Calculated properties

optB86b-vdW gives SrRhZn (Imma) a unit cell volume of 234.6 Å³, a number of atoms in the cell of 12 and a volume per atom of 19.55 Å³. MACE-MPA-0 (machine-learned potential) gives tungsten mononitride (P63/mmc) a cell volume (8 atoms) of 80.94 Å³. PBEsol predicts that SrSn3Ti4O12 (Amm2) has a unit cell volume of 518.9 Å³ and a number of atoms in the cell of 40. r2SCAN gives KSmAg6Sc3NbO12 (P312) a unit cell volume (Z = 1) of 363.6 Å³. r2SCAN gives LaPd2O4 (I41/a) a volume of the unit cell of 363.4 Å³ and a number of formula units Z of 4. PBE+D3(BJ) predicts that Bi4P3Cl3 (C2/m) has a cell volume of 500.7 Å³ and a number of formula units Z of 2. r2SCAN gives FeVO3 (R3c) a unit cell volume (hexagonal axes) of 299.9 Å³ and a number of atoms in the cell of 30. PBEsol predicts that CZGSe (Fmm2) has a unit cell volume (32 atoms) of 687.0 Å³. r2SCAN predicts that silicon dioxide (Pna21) has a cell volume (12 atoms) of 176.4 Å³ and a volume per atom of 14.70 Å³. r2SCAN gives 4H-Ge (P63/mmc) a conventional cell volume (8 atoms) of 182.4 Å³. r2SCAN gives B3AsSe6 (P31m) a conventional cell volume of 215.9 Å³ and a number of formula units Z of 1. HSE06+D3 gives SiIBr2 (C2/m) a unit cell volume of 653.6 Å³ and a number of formula units Z of 4. PBE predicts that Ag3In3BiSb (Pm) has a unit cell volume of 203.2 Å³, a number of formula units Z of 1 and a volume per atom of 25.40 Å³. PBEsol gives MgCu2SiTe3Se (Cm) a unit cell volume of 410.9 Å³, a number of atoms in the cell of 16 and a volume per atom of 25.68 Å³. r2SCAN gives YCo2Ge2 (I4/mmm) a volume of the conventional unit cell (10 atoms) of 157.9 Å³. r2SCAN gives La2TiPd9 (P4/mmm) a unit cell volume of 207.0 Å³ and a number of atoms in the cell of 12. PBE predicts that MgZnSe2 (P63mc) has a volume of the unit cell of 202.1 Å³ and a number of formula units Z of 2. HSE06+D3 predicts that Dy2GeCl2 (R-3m) has a unit cell volume (hexagonal axes, 15 atoms) of 376.5 Å³. PET-OMat-S (machine-learned potential) gives Zr2CN (P4/mmm) a cell volume of 50.33 Å³, a number of formula units Z of 1 and a volume per atom of 12.58 Å³. PBEsol predicts that PbSn3Te4 (Cmmm) has a cell volume of 506.9 Å³ and a number of atoms in the cell of 16. r2SCAN predicts that Ba12V4O19 (P4/m) has a unit-cell volume of 627.5 Å³, a number of atoms in the cell of 35 and a volume per atom of 17.93 Å³. r2SCAN predicts that La2Pd6AuB (C2/m) has a cell volume (Z = 2) of 380.6 Å³. HSE06 gives Mg2GeSiN4 (I-4) a volume of the conventional unit cell (16 atoms) of 177.1 Å³. MACE-MPA-0 (machine-learned potential) predicts that Pb2SnTiO6 (P21/c) has a volume of the conventional unit cell (Z = 2) of 263.6 Å³.